Calculated properties

At the PET-OMat-S (machine-learned potential) level, CaSnSSe (Pmm2) shows a volume of the unit cell of 104.5 Å³, a number of atoms in the cell of 4 and a volume per atom of 26.13 Å³.
At the LDA level, SnSTe (P3m1) shows a volume of the unit cell (6 atoms) of 150.3 Å³ and a volume per atom of 25.04 Å³.
At the r²SCAN level, Mg3Pd12Pt (P4/mmm) shows a volume of the unit cell of 241.8 Å³ and a number of atoms in the cell of 16.
According to r²SCAN, NaBrO4·H2O (C2/c) has a conventional cell volume of 933.1 Å³ and a number of formula units Z of 8.
According to r²SCAN, La3Rh4Cu4 (Immm) has a cell volume V of 409.0 Å³ and a number of atoms in the cell of 22.
According to r²SCAN, Ga3AlNAs3 (Pmm2) has a cell volume V of 153.1 Å³ and a number of formula units Z of 1.
At the rMS-RPBEl level, SrH2PbO2Br2 (Cm) shows a unit cell volume of 339.5 Å³, a number of atoms in the cell of 16 and a volume per atom of 21.22 Å³.
According to r2SCAN+rVV10, GeSi2Te5 (P21/c) has a cell volume (32 atoms) of 1060 Å³.
At the r2SCAN+rVV10 level, Li2MgAs2 (C2/m) shows a unit cell volume of 172.7 Å³ and a number of atoms in the cell of 10.
According to PW91, TiAl (P-3m1) has a conventional cell volume of 67.66 Å³ and a number of formula units Z of 2.
According to r²SCAN, Zn3TeSe2 (Cc) has a conventional cell volume of 589.9 Å³ and a number of atoms in the cell of 24.
According to PBEsol, HfTaC2 (P-6m2) has a volume of the conventional unit cell of 54.32 Å³ and a number of atoms in the cell of 4.
According to MACE-MPA-0+D3(BJ) (machine-learned potential), ScAuO2 (R-3m) has a unit-cell volume (hexagonal axes) of 166.3 Å³ and a number of formula units Z of 3.
According to r2SCAN+rVV10, YIr2Si2 (I4/mmm) has a volume of the unit cell of 162.7 Å³ and a number of atoms in the cell of 10.
At the r2SCAN+U level, VO2 (C2/c) shows a cell volume of 286.3 Å³ and a number of atoms in the cell of 24.
According to r²SCAN, Zr4PtIn3 (P4/mmm) has a unit cell volume (Z = 1) of 168.2 Å³ and a volume per atom of 21.02 Å³.